When K2SnHfTe4 [P2/m, monoclinic] is calculated with r²SCAN, the unit cell volume (Z = 1) is 276.1 Å³.

We ran r2SCAN+rVV10 on CuPt7Sn8Te8 [P1, triclinic] and found that its unit cell volume (Z = 1) is 563.3 Å³ and its volume per atom is 23.47 Å³.

When ScInS2Te [Imm2, orthorhombic] is calculated with GGA-PBE, the unit cell volume is 674.1 Å³, the number of formula units Z is 4 and the volume per atom is 33.71 Å³.

We ran PET-MAD-S 1.6 (machine-learned potential) on NaMgAs [P-6m2, hexagonal] and found that its unit cell volume (Z = 1) is 77.52 Å³ and its volume per atom is 25.84 Å³.

We ran OFR2 on CaYIr2Ga [Imm2, orthorhombic] and found that its unit cell volume is 197.8 Å³ and its number of atoms in the cell is 10.

We ran r²SCAN on AgCu6 [R-3m] and found that its unit cell volume (hexagonal axes) is 260.2 Å³ and its number of formula units Z is 3.

We ran r2SCAN+rVV10 on Hf2CoPdGe2 [P3m1] and found that its unit cell volume (Z = 1) is 97.16 Å³.

We ran GGA-PBEsol on Au2Ge [Fd-3m] and found that its unit cell volume (24 atoms) is 464.2 Å³.

When Li3PSSe3 [Cm] is calculated with GGA-PBEsol, the unit cell volume is 345.0 Å³ and the number of atoms in the cell is 16.

When Ca2Al2S5 [Ima2, orthorhombic] is calculated with HSE, the unit cell volume (Z = 4) is 760.5 Å³.

When IrPtNi3Al5 [P4mm, tetragonal] is calculated with GGA-PBEsol, the unit cell volume is 126.0 Å³ and the number of atoms in the cell is 10.

When CaAl4As4S [P3m1, trigonal] is calculated with r²SCAN, the unit cell volume is 460.8 Å³ and the number of formula units Z is 2.

When B3 MgSe is calculated with DFT-LDA, the unit cell volume is 202.5 Å³ and the number of atoms in the cell is 8.

When KLaSn2O6 [P4/mmm, tetragonal] is calculated with WC, the unit cell volume is 137.5 Å³, the number of atoms in the cell is 10 and the volume per atom is 13.75 Å³.

When Hf5Ga3 [P63/mcm] is calculated with r2SCAN+rVV10, the unit cell volume is 308.6 Å³ and the number of formula units Z is 2.

When LiAg2TaSe4 [P-42m] is calculated with HSE, the unit cell volume is 247.2 Å³ and the number of formula units Z is 1.

We ran r²SCAN on In5N2Sb3 [Imm2, orthorhombic] and found that its unit cell volume (20 atoms) is 471.3 Å³.

When SrZn2Sb2 [Pnma, orthorhombic] is calculated with r2SCAN+rVV10, the unit cell volume is 520.0 Å³ and the number of atoms in the cell is 20.

We ran GGA-PBE on MgAg4Cd2Sn [R-3m, rhombohedral] and found that its unit cell volume (hexagonal axes) is 479.8 Å³, its number of formula units Z is 3 and its volume per atom is 19.99 Å³.

We ran WC on LiZrIrSn [F-43m] and found that its unit cell volume is 266.1 Å³ and its number of atoms in the cell is 16.

When InAl4Sb5 [R3m, rhombohedral] is calculated with GGA-PBEsol, the unit cell volume (hexagonal axes, 30 atoms) is 910.2 Å³.

When CsAu2 [Immm, orthorhombic] is calculated with r2SCAN+rVV10, the unit cell volume (24 atoms) is 795.8 Å³.

We ran r²SCAN on Th2As3Se [P4/nmm] and found that its unit cell volume is 292.2 Å³ and its number of atoms in the cell is 12.

We ran PET-OMAD-S (machine-learned potential) on Sn3SiGe4 [P-43m, cubic] and found that its unit cell volume is 212.1 Å³ and its number of atoms in the cell is 8.

When MgZnO2 [R-3m] is calculated with MACE-MPA-0 (machine-learned potential), the unit cell volume (hexagonal axes) is 118.8 Å³ and the number of formula units Z is 3.

When Mg2Ga2S2Se3 [P-3m1, trigonal] is calculated with PET-OMat-S+D3(BJ) (machine-learned potential), the unit cell volume is 197.8 Å³, the number of formula units Z is 1 and the volume per atom is 21.98 Å³.

We ran r²SCAN on Na14Cd3Sb4O20 [P-1, triclinic] and found that its unit cell volume (Z = 1) is 504.3 Å³.

We ran rVV10 on C10H10Cl2HgN6O2 [P-1] and found that its unit cell volume (Z = 1) is 338.2 Å³ and its volume per atom is 10.91 Å³.

When Zr2N2O [I4/mmm] is calculated with r2SCAN+D3(BJ)-ATM, the unit cell volume is 177.1 Å³ and the number of formula units Z is 2.

When CsAlTe2 [I-42d, tetragonal] is calculated with r2SCAN+rVV10, the unit cell volume is 620.3 Å³, the number of atoms in the cell is 16 and the volume per atom is 38.77 Å³.

We ran GGA-PBEsol on Sc2SnSb [Cmcm, orthorhombic] and found that its unit cell volume is 380.6 Å³ and its number of atoms in the cell is 16.

We ran SevenNet-l3i5 (machine-learned potential) on Ga2Se3 [R-3, rhombohedral] and found that its unit cell volume (hexagonal axes, 30 atoms) is 687.9 Å³ and its volume per atom is 22.93 Å³.